DFT results

Calculations on Y₉Mg₄Co intermetallic (P6₃/mmc, No. 194) with DFT (r2SCAN) yield a net spin moment of 0.1 μB/atom.
With r2SCAN+U, we obtain for Rb2Cu2Mo3O12 (C2/c) a net spin moment of 0.0 μB/atom.
Calculations on yttrium aluminum germanide (YAl₃Ge₃) (P6₃/mmc, No. 194) with DFT (r2SCAN) yield a net spin moment of 0.0 μB/atom.
With r2SCAN+U, we obtain for copper indium chromium oxide (Cu₂InCrO₄) (P3̄m1, No. 164) a net spin moment of 0.4 μB/atom.
With DFT (r2SCAN), we obtain for CrRh₂Ir intermetallic (Amm2, No. 38) a net spin moment of 0.0 μB/atom.
With r2SCAN+U+rVV10, we obtain for K3Mn2InCl9 (P-3m1) a net spin moment of 0.0 μB/atom.
With DFT (r2SCAN), we obtain for sodium palladium uranium sulfide (Na₂Pd₂US₄) (C2/m, No. 12) a net spin moment of 0.0 μB/atom.
Calculations on Zr₂Cr₃Mn intermetallic (C2/m, No. 12) with DFT (r2SCAN) yield a net spin moment of 0.0 μB/atom.
Calculations on lithium magnesium gallium sulfide (LiMg₁₄GaS₁₆) (I4/mmm, No. 139) with hybrid DFT (HSE06) yield a net spin moment of 0.0 μB/atom.
Calculations on Mg₂TeS (I4̄2d, No. 122) with r2SCAN+rVV10 yield a net spin moment of 0.0 μB/atom.
Calculations on In31SbTe32S16 (Cm) with HSEsol yield a net spin moment of 0.0 μB/atom.
With DFT (r2SCAN), we obtain for palladium rhodium vanadium sulfide (PdRhVS₄) (Imma, No. 74) a net spin moment of 0.2 μB/atom.
Calculations on RhAuIn₂ intermetallic (P2₁, No. 4) with DFT (r2SCAN) yield a net spin moment of 0.0 μB/atom.
Calculations on yttrium scandium arsenide (YSc₂As) (Cmcm, No. 63) with DFT (r2SCAN) yield a net spin moment of 0.0 μB/atom.
With DFT (r2SCAN), we obtain for PrPt6B2 (P6/mmm) (remark: 4f moments left out) a net spin moment of 0.0 μB/atom.
Calculations on ZnMnP₂O₇ (P2₁/c, No. 14) with r2SCAN+U yield a net spin moment of 0.0 μB/atom.
With DFT (PBEsol), we obtain for ScHf2N3 (P-3m1) a net spin moment of 0.0 μB/atom.
With DFT (LDA), we obtain for Ta₅Mn₄Co intermetallic (P4/mmm, No. 123) a net spin moment of 0.1 μB/atom.
Calculations on Fe2CoRh6 (Fmmm) with DFT (r2SCAN) yield a net spin moment of 0.0 μB/atom.
Calculations on Ti₅GaSn₂ intermetallic (I4/mcm, No. 140) with DFT (r2SCAN) yield a net spin moment of 0.0 μB/atom.
Calculations on Y4In3Ga (Pmm2) with DFT (r2SCAN) yield a net spin moment of 0.1 μB/atom.
Calculations on Pd₉Ag₂Au intermetallic (P4/mmm, No. 123) with DFT (r2SCAN) yield a net spin moment of 0.1 μB/atom.
Calculations on hafnium zirconium oxide (HfZr₃O₈) (P4̄m2, No. 115) with DFT (r2SCAN) yield a net spin moment of 0.0 μB/atom.
Calculations on iron tungsten oxide (FeWO₄) (Cmmm, No. 65) with r2SCAN+U yield a net spin moment of 0.0 μB/atom.
With r2SCAN+SOC, we obtain for U2Cu4Sb5 (I4/mmm) a net spin moment of 0.4 μB/atom.
Calculations on Co2NiPdN (P4/mmm) with DFT (r2SCAN) yield a net spin moment of 0.9 μB/atom.
Calculations on magnesium nickel oxide (Mg₃NiO₄) (Pm3̄m, No. 221) with DFT (r2SCAN) yield a net spin moment of 0.0 μB/atom.
With BEEF-vdW, we obtain for TiTaCo4Ir2 (Pmm2) a net spin moment of 0.3 μB/atom.
With DFT (r2SCAN), we obtain for Sc₃₁CrAg₃₂ intermetallic (Im3̄m, No. 229) a net spin moment of 0.1 μB/atom.
With r2SCAN+U, we obtain for calcium silver cobalt fluoride (CaAgCoF₆) (Pmmm, No. 47) a net spin moment of 0.0 μB/atom.
Calculations on MgSb₂S₄ (Pnma, No. 62) with hybrid DFT (HSE06) yield a net spin moment of 0.0 μB/atom.
With r2SCAN+U, we obtain for Ag2TiO3 (P63/mcm) a net spin moment of 0.0 μB/atom.